compound, space group, theory, remark, unscreened plasma energy averaged over polarisation directions [eV], c-axis Drude plasma frequency [eV]
lanthanum iridium boride (LaIr₃B₂), #191, PBEsol, doubtful, 3.948, 4.739